First-principles data

| crystal | system | theory | remark | result |
|---|---|---|---|---|
| cubic Y$_{2}$O$_{3}$ | substitutional Ge impurity at the Y site complexed with a vacant O site | DFT (r2SCAN) | - | metastable trap level E$_{t}$ − E$_{v}$ (3+/2+) 2.35 eV; metastable trap level E$_{t}$ − E$_{v}$ (2+/+) 1.48 eV; metastable trap level E$_{t}$ − E$_{v}$ (+/0) 3.54 eV; metastable trap level E$_{t}$ − E$_{v}$ (0/-) 3.56 eV |
| ferroelectric orthorhombic HfO$_{2}$ | substitutional Al impurity at the Hf site complexed with a substitutional Ti impurity at the Hf site | DFT (r2SCAN) | Al_Hf–Ti_Hf(-6) may not be converged | metastable trap level E$_{t}$ − E$_{v}$ (5-/6-) 5.10 eV |